Calculated properties

r²SCAN+SOC run on MnRuRhSi in F-43m finished: Ru orbital moment for magnetization along [1 −1 1] = -0.014 μB, Ru orbital moment for magnetization along [110] = -0.012 μB
r²SCAN+SOC run on NbFeIrPt in No. 119 finished: m_orb(Fe) for M ∥ c = 0.057 μB
r²SCAN+SOC run on TiNiSi-type MnNiSi finished: Ni orbital moment for magnetization along the b axis = 0.008 μB, orbital magnetic moment of nickel with spins along the a axis = 0.006 μB
r²SCAN+SOC run on MoCrP in Pnma finished: Mo orbital moment for magnetization along the b axis = -0.001 μB, orbital magnetic moment of molybdenum with spins along the a axis = -0.005 μB
r²SCAN+SOC run on V2FeNiIr2Al2 in P-4m2 finished: m_orb(V) for M ∥ c = 0.003 μB, orbital magnetic moment of vanadium with spins along the a axis = -0.004 μB
r²SCAN+SOC run on HfVMn2 in No. 225 finished: orbital magnetic moment of hafnium with spins along the a axis = -0.022 μB, orbital magnetic moment of vanadium with spins along the a axis = -0.035 μB, orbital magnetic moment of manganese with spins along the a axis = -0.014 μB
r²SCAN+SOC run on TiTaMnCo in No. 99 finished: m_orb(Co) for M ∥ c = 0.060 μB, orbital magnetic moment of cobalt with spins along the a axis = 0.058 μB
r²SCAN+SOC run on MnFePd4Ga2 in P4/mmm finished: m_orb(Pd) for M ∥ c = 0.012 μB, orbital magnetic moment of palladium with spins along the a axis = 0.013 μB
r²SCAN+SOC run on CuPdCl6 in C2/m finished: m_orb(Cu) for M ∥ [1 0.15 1] = 0.023 μB, Cu orbital moment for magnetization along [1 −3 1] = 0.023 μB
r²SCAN+SOC run on Mn2NiPd5 in No. 139 finished: m_orb(Ni) for M ∥ c = 0.062 μB, orbital magnetic moment of nickel with spins along the a axis = 0.071 μB
r²SCAN+SOC run on Fe3AlC in R-3m finished: orbital magnetic moment of iron with spins along the a axis = 0.050 μB
r²SCAN+SOC run on VRh3Zn2 in No. 123 finished: V orbital moment for magnetization along the b axis = 0.014 μB